DFT results

Compound & Space group & Theory & Result \\
\hline
KAlSbH & R3m & PBEsol+D4 & unit cell volume (hexagonal axes, Z = 3) 298.9 Å³; volume per atom 24.91 Å³ \\
Zn$_5$Pb & R32, No. 155 & r2SCAN & unit cell volume (hexagonal axes, 18 atoms) 336.0 Å³; volume per atom 18.67 Å³ \\